DFT results

W₂Ga₂Al₂Si (C2/m) / r2SCAN / theoretical density: 9.51 g/cm3 / formation energy with respect to competing phases: 116 meV atom⁻¹ / cohesive energy: 4.84 eV atom⁻¹ / electronic DOS g(EF): 0.05 per eV per atom
RbGaTe2 (I4/mcm) / r²SCAN+rVV10 / magnetic moment per atom: 0.00 μ_B/atom